[r2SCAN+U] VMgSi2O6 (C2/c): elastic stiffness constant C46 = -12.1 GPa
[r2SCAN] Co5SiB2 (I4/mcm): elastic stiffness constant C11 = 355 GPa, elastic stiffness constant C12 = 233 GPa, elastic stiffness constant C13 = 179 GPa, elastic stiffness constant C33 = 335 GPa, elastic stiffness constant C44 = 144 GPa, elastic stiffness constant C66 = 98.9 GPa